First-principles data

| crystal | symmetry | system | functional | remark | surface energy per unit area [J/m²] | lab value |
|---|---|---|---|---|---|---|
| β-cobalt metal | - | (001) face, 19.0 Å thick film | WC | doubtful: it includes the strain energy of another functional's geometry | 2.9 | Co (Fm-3m): mean surface energy 2.282 J/m² (high temperature, near melting point) |
| chalcopyrite cadmium tin diarsenide | - | (110) face, 6.5 Å thick film | DFT (PBEsol) | - | 0.6 | - |
| MoW4 | R-3m | (0001) face, 4.6 Å thick film | DFT (PBE) | doubtful: it includes the strain energy of another functional's geometry | 3.6 | - |
| InAcSi | Imma | (013) face | DFT (r2SCAN) | - | 0.8 | - |
| Mo2TaTi | Imm2 | (010) face, 8.9 Å thick film | PET-OMAD-S (machine-learned potential) | - | 2.6 | - |
| IrTi2 | I4/mmm | (103) face | DFT (PBE) | - | 2.1 | - |